Calculations on ordered CuBr₀.₅Cl₁.₅ in C2/m, No. 12 with r2SCAN+rVV10 yield a distance between the nearest copper and chlorine atoms of 2.27 Å and a distance between the nearest copper and bromine atoms of 2.40 Å. Calculations on HfZr3 in Pmmn with r²SCAN yield a distance between the nearest hafnium and zirconium atoms of 3.16 Å. Calculations on NaMg₂InF₈ in Cmmm, No. 65 with r²SCAN yield a distance between the nearest magnesium and fluorine atoms of 1.97 Å, a distance between the nearest indium and fluorine atoms of 2.06 Å and a distance between the nearest sodium and fluorine atoms of 2.18 Å. With r²SCAN, we obtain for Pa₂TeO₈ in C2/m, No. 12 a distance between the nearest tellurium and oxygen atoms of 1.88 Å and a distance between the nearest protactinium and oxygen atoms of 2.09 Å. Calculations on KPdRhF₆ in Imma, No. 74 with r²SCAN yield a distance between the nearest rhodium and fluorine atoms of 1.97 Å, a distance between the nearest palladium and fluorine atoms of 2.13 Å and a distance between the nearest potassium and fluorine atoms of 2.70 Å. With r²SCAN, we obtain for Sr2MgIrO6 in I4/m a distance between the nearest iridium and oxygen atoms of 1.92 Å, a distance between the nearest magnesium and oxygen atoms of 2.04 Å and a distance between the nearest strontium and oxygen atoms of 2.61 Å. With r²SCAN, we obtain for Mg6MnN5 in P63/mcm a distance between the nearest manganese and nitrogen atoms of 1.74 Å and a distance between the nearest magnesium and nitrogen atoms of 2.11 Å. Calculations on Cu2TeBr in P4mm with r2SCAN+rVV10 yield a distance between the nearest copper and tellurium atoms of 2.55 Å and a distance between the nearest copper and bromine atoms of 2.56 Å. With r2SCAN+rVV10, we obtain for CsZnScTe2Se in Cmcm a distance between the nearest zinc and selenium atoms of 2.51 Å, a distance between the nearest zinc and tellurium atoms of 2.60 Å, a distance between the nearest scandium and selenium atoms of 2.83 Å and a distance between the nearest cesium and selenium atoms of 3.72 Å. With r²SCAN, we obtain for K₂AgCuF₆ in Fm3̄m, No. 225 a distance between the nearest copper and fluorine atoms of 1.92 Å, a distance between the nearest silver and fluorine atoms of 2.26 Å and a distance between the nearest potassium and fluorine atoms of 2.96 Å. With r²SCAN, we obtain for LaMnCoGe2 in I-4m2 a distance between the nearest cobalt and germanium atoms of 2.47 Å, a distance between the nearest manganese and germanium atoms of 2.47 Å and a distance between the nearest lanthanum and germanium atoms of 3.23 Å. Calculations on Ru₅Al₄Si in P4/mmm, No. 123 with r²SCAN yield a distance between the nearest ruthenium and silicon atoms of 2.51 Å and a distance between the nearest ruthenium and aluminum atoms of 2.56 Å.